Ag8Au(1 1 0) surface in I4/mmm (film thickness 12.2 Å) was studied in r²SCAN+SOC, where its electronic density of states near the Fermi level (within about 0.2 eV) equals 0.288 states/eV per atom.

N4TiW2Zr in Amm2 (in the unit cell of TiNbW2N4) was studied in HSE06, where its electronic density of states near the Fermi level (within about 0.2 eV) equals 0.068 states/eV per atom.

ZrTaW2Ge2 in P4mm was studied in LDA, where its electronic density of states near the Fermi level (within about 0.2 eV) equals 0.685 states/eV per atom.

C4Sc2Zr3(1 1 0) surface in C2/m (film thickness 12.5 Å) was studied in r²SCAN+SOC, where its electronic density of states near the Fermi level (within about 0.2 eV) equals 0.390 states/eV per atom.

AuBa2Cu in R3m (uniaxial strain ∥ [1-100]: -1.2%) was studied in r2SCAN, where its electronic density of states near the Fermi level (within about 0.2 eV) equals 0.650 states/eV per atom, its ⟨v_F⟩ equals 3.557 10⁵ m/s, its strain energy per atom equals 0.681 meV/atom and its uniaxial stress (+ tensile, − compressive) equals -0.430 GPa.

Al3Ru4Ti in P4/mmm was studied in PBEsol, where its electronic density of states near the Fermi level (within about 0.2 eV) equals 0.734 states/eV per atom.

Rh4Cu2In2BC in I4/mmm (+6.75% shear strain between [110] and [001]) was studied in LDA, where its electronic density of states near the Fermi level (within about 0.2 eV) equals 0.343 states/eV per atom.

Within SCAN+rVV10, ordered Mo0.25W0.75 in Immm (-1% isotropic strain within the (010) plane) is found to have an electronic density of states near the Fermi level (within about 0.2 eV) of 0.452 states/eV per atom, a ⟨v_F⟩ of 7.948 10⁵ m/s, a strain energy per atom of 6.112 meV/atom and an average in-plane normal stress (+ tensile, − compressive) of -6.089 GPa.

Within HSE06, As4Ca3Cd2 in C2/m is found to have an electronic density of states near the Fermi level (within about 0.2 eV) of 0.035 states/eV per atom.

Within LDA+SOC, Fe2Pt in Fd-3m (parallel magnetic moments) is found to have an electronic density of states near the Fermi level (within about 0.2 eV) of 0.980 states/eV per atom, a maximum site-projected spin moment of 2.120 Bohr magnetons and a magnitude of the largest atomic orbital magnetic moment of 0.059 Bohr magnetons.

TaW2NbP4 in P-6m2 was studied in PBEsol, where its electronic density of states near the Fermi level (within about 0.2 eV) equals 0.432 states/eV per atom, its G_VRH equals 142.1 GPa, its Hill-averaged Young's modulus equals 353.9 GPa, its C11 equals 342.7 GPa, its C12 equals 128.2 GPa and its C13 equals 178.8 GPa.

AsC2SbTi4 in P-6m2 was studied in r2SCAN, where its electronic density of states near the Fermi level (within about 0.2 eV) equals 0.527 states/eV per atom.

CuHf3Rh2 in P4/mmm (in the unit cell of Hf3Co2Cu) was studied in PBEsol, where its electronic density of states near the Fermi level (within about 0.2 eV) equals 0.769 states/eV per atom.

Au5Nb in Cmmm was studied in optB88-vdW, where its electronic density of states near the Fermi level (within about 0.2 eV) equals 0.889 states/eV per atom.

FePd5 in P-62m was studied in PBEsol (remark: doubtful: two programs disagree under PBEsol), where its electronic density of states near the Fermi level (within about 0.2 eV) equals 0.774 states/eV per atom.

La2MgY in Fm-3m was studied in r2SCAN, where its electronic density of states near the Fermi level (within about 0.2 eV) equals 1.160 states/eV per atom, its ⟨v_F⟩ equals 3.248 10⁵ m/s, its Drude ħω_p (rms average over x, y and z) equals 3.349 eV and its directionally averaged resistivity–mean free path product equals 16.95 10⁻¹⁶ Ω m².

Within r2SCAN, Al5Y4Zr in P4/mmm is found to have an electronic density of states near the Fermi level (within about 0.2 eV) of 0.534 states/eV per atom.

In2RuYb in Cmcm (in the unit cell of YbNiIn2) was studied in HSEsol, where its electronic density of states near the Fermi level (within about 0.2 eV) equals 0.569 states/eV per atom.

Within rVV10, Ta2Pd in P4/nmm is found to have an electronic density of states near the Fermi level (within about 0.2 eV) of 0.824 states/eV per atom.

Within HSE06, the (11-20) surface of ScAl2 in P6/mmm (11.1 Å film) (remark: doubtful) is found to have an electronic density of states near the Fermi level (within about 0.2 eV) of 0.421 states/eV per atom.

HfO3Y2 in I4/mmm (in the unit cell of Y2HfN3) was studied in rev-vdW-DF2, where its electronic density of states near the Fermi level (within about 0.2 eV) equals 0.463 states/eV per atom.

BaO3Ta in Pm-3m was studied in PBEsol, where its electronic density of states near the Fermi level (within about 0.2 eV) equals 0.229 states/eV per atom, its Drude ħω_p (rms average over x, y and z) equals 4.960 eV and its directionally averaged resistivity–mean free path product equals 14.94 10⁻¹⁶ Ω m².

MoPt3 in P6_3/mmc was studied in r²SCAN+rVV10, where its electronic density of states near the Fermi level (within about 0.2 eV) equals 0.663 states/eV per atom.

HfRh2Zn in Fm-3m was studied in PBEsol, where its electronic density of states near the Fermi level (within about 0.2 eV) equals 0.204 states/eV per atom and its ⟨v_F⟩ equals 4.713 10⁵ m/s.